Calculated properties

PET-MAD-S 1.6 (machine-learned potential) run on AuNb5 (No. 10) finished: cell volume (6 atoms) = 107.8 Å³
rVV10 run on ordered Ge0.125Si0.875C (No. 156) finished: cell volume = 173.2 Å³, number of atoms in the cell = 16
HSE06 hybrid DFT run on InZn2AgTe4 (No. 82) finished: conventional cell volume (Z = 2) = 502.7 Å³
DFT (PBEsol) run on w-BN (P63mc) finished: unit-cell volume (4 atoms) = 23.54 Å³
DFT (PBE) run on lithium thioindate (No. 156) finished: volume of the unit cell (4 atoms) = 94.20 Å³
SevenNet-0 (machine-learned potential) run on ordered Hf0.5Ti0.5O2 (No. 13) finished: unit cell volume = 155.9 Å³, number of atoms in the cell = 12
r2SCAN meta-GGA run on Os2NaCl6 (No. 12) finished: unit cell volume = 400.3 Å³, number of formula units Z = 2
DFT (PBEsol) run on Ti2ZrN3 (No. 10) finished: unit cell volume (12 atoms) = 122.6 Å³
r2SCAN+rVV10 run on YKCs2Cl6 (No. 225) finished: cell volume (Z = 4) = 1358 Å³, volume per atom = 33.94 Å³
HSE06 hybrid DFT run on barium diselenite (No. 14) finished: unit-cell volume (32 atoms) = 537.3 Å³
r2SCAN meta-GGA run on BST50 (No. 123) finished: volume of the unit cell = 123.3 Å³, number of atoms in the cell = 10
optB86b-vdW run on Si4HBr (No. 10) finished: conventional cell volume = 263.0 Å³, number of formula units Z = 2
PET-MAD-S 1.6 (machine-learned potential) run on MgAgCuIn (F-43m) finished: unit-cell volume = 274.1 Å³, number of formula units Z = 4
r2SCAN meta-GGA run on AuMgCaSi2 (No. 119) finished: volume of the conventional unit cell (10 atoms) = 192.7 Å³
HSE06 hybrid DFT run on Ba4AsBr2Cl3 (Imm2) finished: cell volume V (Z = 2) = 773.7 Å³
DFT (PBEsol) run on NdSF (No. 129) finished: volume of the unit cell (Z = 2) = 102.9 Å³
DFT-LDA run on Al3Cu (No. 223) finished: unit cell volume (8 atoms) = 116.6 Å³, volume per atom = 14.58 Å³
r2SCAN meta-GGA run on SrBa2Ge2 (No. 6) finished: conventional cell volume (70 atoms) = 2455 Å³
AM05 run on L21 AlCu2Ti finished: unit cell volume (Z = 4) = 210.1 Å³
r2SCAN+U run on VCdO3 (No. 74) finished: conventional cell volume (20 atoms) = 266.8 Å³
r2SCAN+rVV10 run on SnCs2Se3 (No. 12) finished: volume of the conventional unit cell (Z = 4) = 945.4 Å³
r2SCAN meta-GGA run on Bi2Se3O10 (No. 15) finished: unit cell volume = 897.7 Å³, number of formula units Z = 4
DFT-LDA run on carbonyl sulfide (No. 160) finished: volume of the unit cell (hexagonal axes) = 160.1 Å³, number of formula units Z = 3
AM05 run on AuLiSrGeS2Se2 (No. 1) finished: cell volume V (8 atoms) = 190.3 Å³